First-principles data

compound & symmetry & method & remark & net magnetization [μB per atom] \\
\hline
Nb₃InO₉ & P2₁/c, monoclinic & r2SCAN+rVV10 & - & 0.00 \\
copper(II) niobate (CuNb₂O₆) & C2, monoclinic & r2SCAN+U & - & 0.11 \\
NiNb & R3̄m, rhombohedral & r2SCAN meta-GGA & the magnetic order is undecided & 0.00 \\
SrAg3GaSe4 & Pnma & r2SCAN meta-GGA & - & 0.00 \\